First-principles data

| compound | space group | system | theory | remark | result | lab value |
|---|---|---|---|---|---|---|
| Mg2Pt2Ga3 | C2/m | - | r²SCAN | - | partial DOS of Pt 5d states at EF per eV and Pt atom 0.14; partial DOS of Ga 4s states at EF per eV and Ga atom 0.045; partial DOS of Ga 4p states at EF per eV and Ga atom 0.29 | - |
| tetragonal Ni-Pt compound NiPt3 | P4/mmm | - | r²SCAN | - | formation energy from the elements -0.1 eV/atom | - |
| scheelite zirconium germanate | - | - | revPBE+D3 | - | bulk modulus B0 208 GPa | bulk modulus 238 GPa |
| TiSiC2 | P63mc | -3% biaxial strain in the (10-10) plane | MACE-MPA-0 (machine-learned potential) | - | energy relative to the unstrained structure 15.47 meV atom⁻¹; mean in-plane stress (negative in compression) -7.897 GPa | - |
| orthorhombic CsPbBr3 | Pnma | - | PBEsol | of the electrons alone, at long wavelengths | optical refractive index 2.14; birefringence 0.0478 | - |
| tetragonal Mn-Co-Pt-Ni compound MnCo3Pt2Ni2 | P-4m2 | - | HSE06 | - | electronic DOS in a window of about ±0.2 eV centered on the Fermi energy 0.391 states/eV per atom; near-EF spin polarization -41.26 %; maximum local spin moment 4.113 Bohr magnetons | - |
| rhombohedral La-Ru compound La3Ru2 | R-3c | neutral H in an interstitial position, 30-atom cell | r2SCAN+SOC | doubtful: the cells may differ in a second way, such as a distortion that only some of them made, so their differences needn't come from the stated change | electronic DOS in a window of about ±0.4 eV centered on the Fermi energy 0.548 states/eV per atom | - |
| trigonal Mg2Al2Se5 (magnesium aluminum selenide) | P-3m1 | - | rVV10 | - | volume per atom 24 Å³/atom | - |